Calculated properties

Task: estimate the optB88-vdW result for CuTi2Ge (#123).
Answer: unit cell volume (4 atoms) 59.46 Å³

Q: What does DFT-r2SCAN give for Sc4Mg3O8 (#166)?
A: The cell volume V (hexagonal axes, 45 atoms) is 489.6 Å³ and the volume per atom is 10.88 Å³.

Task: estimate the PET-OMat-S (machine-learned potential) result for Ca2SiSe4 (#40).
Answer: unit-cell volume 748.0 Å³, number of formula units Z 4 and volume per atom 26.71 Å³

Q: What does DFT-PBEsol give for Ru3Ni3Ge2Si2 (Cm)?
A: The conventional cell volume is 270.9 Å³, the number of atoms in the cell is 20 and the volume per atom is 13.55 Å³.

Task: estimate the r²SCAN+rVV10 result for RuNa2Cl6 (#148).
Answer: unit cell volume (hexagonal axes) 624.1 Å³ and number of atoms in the cell 27

Q: What does r²SCAN+rVV10 give for BiSc2Se (#194)?
A: The cell volume V (8 atoms) is 186.2 Å³ and the volume per atom is 23.27 Å³.

Task: estimate the DFT-PBEsol result for Al10MoW (#149).
Answer: cell volume V (12 atoms) 181.7 Å³

Task: estimate the r²SCAN+U result for Ni16Si7PoO32 (Cm).
Answer: unit cell volume (Z = 2) 1095 Å³

Task: estimate the DFT-r2SCAN result for InCdAgPo3 (#8).
Answer: volume of the conventional unit cell (12 atoms) 453.4 Å³

Q: What does r²SCAN+rVV10 give for NiPt2Mo (#123)?
A: The volume of the conventional unit cell (4 atoms) is 56.54 Å³ and the volume per atom is 14.14 Å³.

Q: What does PET-MAD-S 1.6 (machine-learned potential) give for SnGeSeTe (#160) (remark: doubtful: it relaxed to a cell whose proportions differ from the given one's by over 8%)?
A: The unit cell volume (hexagonal axes) is 341.7 Å³ and the number of atoms in the cell is 12.

Q: What does PET-OMat-S (machine-learned potential) give for Al4PdGd2Si2 (#139)?
A: The volume of the unit cell (Z = 2) is 346.2 Å³ and the volume per atom is 19.24 Å³.